BLYP gives alpha′-NaV2O5 a unit cell volume (Z = 2) of 216.3 Å³.
r2SCAN predicts that KCa9 [P4/mmm] has a unit cell volume (10 atoms) of 454.7 Å³.
r2SCAN gives scheelite-type potassium pertechnetate [I41/a] a unit cell volume (24 atoms) of 403.4 Å³.
rVV10 gives C10H12P2O8S2 [P-1] a unit cell volume (34 atoms) of 384.9 Å³.
r²SCAN+rVV10 gives K2CuFeCl6 [C2/m] a unit cell volume (Z = 2) of 471.6 Å³ and a volume per atom of 23.58 Å³.
r2SCAN gives Ti2AuNi3Al2 [P-4m2] a unit cell volume of 108.2 Å³ and a number of formula units Z of 1.
r2SCAN predicts that ordered Hf0.75Ti0.25O2 [P4/mmm] has a unit cell volume of 125.0 Å³ and a number of atoms in the cell of 12.
PBE predicts that UCoGa5 [P4/mmm] has a unit cell volume (7 atoms) of 120.5 Å³.